With r²SCAN, we obtain for V9Cr3Ni4 (P42/mmc) a unit cell volume (Z = 2) of 397.1 Å³.
With r²SCAN, we obtain for Sc3Mg3Pd2 (P-62m) a unit cell volume of 164.6 Å³ and a number of atoms in the cell of 8.
Calculations on C6H5IN2O2 (P-1) with r2SCAN+rVV10 yield a unit cell volume (Z = 2) of 366.7 Å³.
Calculations on La2NiCu (Fm-3m) with PBEsol yield a unit cell volume of 353.4 Å³ and a number of formula units Z of 4.
Calculations on Sr4RhPd (C2/c) with r²SCAN yield a unit cell volume of 795.8 Å³ and a number of formula units Z of 4.
With PET-MAD-S 1.6+D3(BJ) (machine-learned potential), we obtain for PbCl2-type BaCl2 a unit cell volume of 349.1 Å³, a number of formula units Z of 4 and a volume per atom of 29.09 Å³.
Calculations on YNi2C2 (Pm) with r²SCAN yield a unit cell volume of 708.0 Å³, a number of atoms in the cell of 60 and a volume per atom of 11.80 Å³.
With r²SCAN, we obtain for BaCa4Pd2 (Ima2) a unit cell volume of 964.3 Å³ and a number of atoms in the cell of 28.
Calculations on ZnCdTe2 (Pmc21) with HSE06 yield a unit cell volume of 256.2 Å³ and a number of atoms in the cell of 8.
Calculations on Cs2PbZrO4 (Pmmn) with r²SCAN yield a unit cell volume of 375.0 Å³ and a number of formula units Z of 2.
Calculations on Cr3B4 (Immm) with PET-MAD-S 1.6 (machine-learned potential) yield a unit cell volume (14 atoms) of 108.9 Å³ and a volume per atom of 7.782 Å³.
Calculations on SrPbCdO4 (Pmc21) with r²SCAN yield a unit cell volume (28 atoms) of 397.3 Å³ and a volume per atom of 14.19 Å³.
Calculations on low-temperature Ni3Sn2 with r²SCAN yield a unit cell volume (20 atoms) of 297.0 Å³.
Calculations on USn (R-3m) with HSE06 (remark: doubtful: it relaxed to a cell whose proportions differ from the given one's by over 8%) yield a unit cell volume (hexagonal axes, Z = 3) of 155.0 Å³ and a volume per atom of 25.83 Å³.
With PBEsol, we obtain for InAlAsN (P3m1) a unit cell volume of 288.9 Å³, a number of atoms in the cell of 16 and a volume per atom of 18.05 Å³.
With PBEsol, we obtain for Ti2WAl (P4/mmm) a unit cell volume (Z = 1) of 63.04 Å³.